Simulation summary

MnCo5Tl6 in Cmmm; DFT-HSE06 (remark: doubtful); unit-cell volume (24 atoms) 486.9 Å³
tetragonal Mn2PtSn; DFT-PBE; volume of the conventional unit cell (Z = 2) 126.5 Å³
Ru2Hf2C3 in C2/m; DFT-PBEsol; unit cell volume 171.4 Å³; number of atoms in the cell 14
Ni3In2Sb in Immm; DFT (LDA); volume of the conventional unit cell 386.9 Å³; number of formula units Z 4
Ga2AlPAs2 in Imm2; DFT-PBE; cell volume V (12 atoms) 272.2 Å³; volume per atom 22.69 Å³
V5MnSi2 in P-4m2; DFT-PBEsol; cell volume V 96.83 Å³; number of atoms in the cell 8
ThSeS in Pnma; r2SCAN+rVV10; volume of the conventional unit cell 283.7 Å³; number of formula units Z 4
Ta9Ir8AuGa2Si7 in I-4m2; DFT-r2SCAN; volume of the conventional unit cell (54 atoms) 946.1 Å³
BaZnIn6 in P4/mmm; DFT-r2SCAN; cell volume V 221.6 Å³; number of atoms in the cell 8
ordered Sn0.25Si0.75 in P3m1; DFT-PBEsol; unit cell volume (4 atoms) 93.06 Å³
CoNiGeSi in P21; DFT-PBE; unit-cell volume (8 atoms) 95.57 Å³
Gd3Ru4Si12 in Cmce; DFT-r2SCAN; volume of the unit cell 1225 Å³; number of atoms in the cell 76
BaS2 (barium disulfide) in C2/c; DFT-PBEsol; volume of the unit cell 338.9 Å³; number of atoms in the cell 12
Ta10Sb5As2I in Pm; r2SCAN+rVV10; cell volume (Z = 1) 364.1 Å³; volume per atom 20.23 Å³
In4GeSb2Te in I-42m; PET-OMAD-S+D3(BJ) (machine-learned potential); volume of the unit cell (Z = 2) 514.9 Å³; volume per atom 32.18 Å³
RbTlCuAuI4 in C2; DFT-r2SCAN; cell volume 638.3 Å³; number of atoms in the cell 16